| Compound | Symmetry | Method | Remark | c [angstrom] |
|---|---|---|---|---|
| Hf2Co2Zn | Immm | r²SCAN | doubtful | 7.314 |